Simulation summary

At the r²SCAN+U+rVV10 level, FeAgRbBr<sub>5</sub> in C2/c shows a max. atomic-sphere spin moment m<sub>s</sub> of 3.87 Bohr magnetons.

At the DFT-r2SCAN level, Sn<sub>4</sub>Cu<sub>3</sub>NiCa<sub>2</sub> in P-4m2 shows an imaginary part of the interband dielectric function at 3 eV of 11 and an imaginary part of the interband dielectric function at 5 eV of 7.0.

According to DFT-HSE06, Fe<sub>3</sub>Mn<sub>3</sub>Li<sub>4</sub>Sb<sub>2</sub>O<sub>16</sub> in P1 has a theoretical minimum direct energy gap of 2.42 eV and a theoretical E<sub>g</sub>^SOC of 2.42 eV.

At the DFT-r2SCAN level, TiSi<sub>2</sub>C<sub>3</sub> in P3m1 (-0.5% (10-10) biaxial strain) shows a lowest Γ-point phonon frequency excluding acoustic modes (imaginary reported as negative) of 140.9 1/cm, an average κ<sub>L</sub> at 300 K of 138.0 W m-1 K-1, a phonon thermal conductivity perpendicular to the c-axis at 300 K of 174.0 W m-1 K-1, a phonon thermal conductivity along the c-axis at 300 K of 65.91 W m-1 K-1 and an isotropic average of the lattice thermal conductivity tensor at 300 K in the absence of isotopic disorder of 158.0 W m-1 K-1.

At the r²SCAN+rVV10 level, lead sesquioxide in Cmcm shows an average QTAIM atomic volume of Pb of 17.1 Å^3 and an average QTAIM atomic volume of O of 13.6 Å^3.

According to PBEsol+DMFT, Nb2Pb in I4/mmm has a maximum long-time d-shell magnetic moment in the paramagnetic phase of 0.082 Bohr magnetons, an instantaneous d-shell moment (maximum over sites) of 1.754 Bohr magnetons and a quasiparticle mass enhancement 1/Z of 1.124.

According to DFT-HSE06, Ga<sub>3</sub>AlP<sub>2</sub>N<sub>2</sub> in I4/mmm (remark: doubtful: the cell and its end members may not have kept one structure) has a ΔE<sub>mix</sub> vs. P4/mmm Ga<sub>2</sub>PN and P4/mmm Al<sub>2</sub>PN of 1.132 meV/atom.

At the DFT-PBEsol level, Zn<sub>2</sub>STe in R3m (remark: doubtful: the gap is so narrow that the bands may be inverted) shows a harmonic average of the effective mass of holes over crystal directions of 0.210 m0.

According to r²SCAN with HSE06 band edges, N<sub>In</sub> in AlInN<sub>2</sub> in I-42d (in equilibrium with the competing phases the host would decompose into) has a defect formation enthalpy with the Fermi energy at midgap of 6.99 eV.

According to DFT-HSE06, Sn<sub>4</sub>Cu<sub>4</sub>Ti<sub>3</sub> in Immm has a theoretical VBM–CBM gap of 0.00 eV.

At the PBEsol on HSE06 bands level, mobile electrons in anatase (titania) (remark: The power factor isn't converged with the carriers' mesh of wavevectors) shows a multivalley density of states effective mass (300 K) of 0.87 m0, a 300 K effective density of states of the band of 2.1 ×10¹⁹ per cm³, a model-predicted Seebeck coefficient α at a doping level of 1e18 cm⁻³ and T = 300 K of -430 μV K⁻¹, a PF_max (model, 300 K) of 17 μW/(cm K²), an ε<sub>∞</sub> of 5.40 and a static dielectric constant of 52.6.

At the DFT-r2SCAN level, AlNi<sub>6</sub>As in P4/mmm shows an avg. Bader charge (Ni) of -0.32 e, an avg. Bader charge (Al) of 2.04 e and an avg. Bader charge (As) of -0.14 e.